C18H10Cl2O2Se2 (space group P-1) by rVV10 => volume of the unit cell (34 atoms) 383.5 Å³, volume per atom 11.28 Å³